## Sn3Sb2As [I4/mmm]
r2SCAN+rVV10 results
energy above hull: 29 meV/atom
cohesive energy: 3.19 eV/atom
states at Fermi level: 0.36 per eV per atom
unenhanced Sommerfeld coefficient: 5.04 mJ/(mol K²)
density: 6.95 g/cm³
formation energy with spin-orbit coupling: -0.009 eV/atom

## D022 VPd3 [I4/mmm], (100) surface, 3.8 Å film
PBEsol+DMFT results
remark: not the ground state
electronic heat capacity coefficient γ: 39.364 mJ/(mol K²)

## Lu3PtAl3Si2 [P-62m]
DFT-r2SCAN results
energy above hull: 0.0 meV/atom
cohesive energy: 5.23 eV/atom
states at Fermi level: 0.35 per eV per atom
unenhanced Sommerfeld coefficient: 7.47 mJ/(mol K²)
density: 8.68 g/cm³
formation energy with spin-orbit coupling: -0.925 eV/atom

## SrAg2TiS4 [I222]
DFT-r2SCAN results
isochoric heat capacity (50 K): 80.8 J/(mol K)
isochoric heat capacity (100 K): 129.6 J/(mol K)
isochoric heat capacity (200 K): 170.4 J/(mol K)
isochoric heat capacity (298 K): 184.0 J/(mol K)
isochoric heat capacity (600 K): 195.2 J/(mol K)
isochoric heat capacity (1000 K): 198.4 J/(mol K)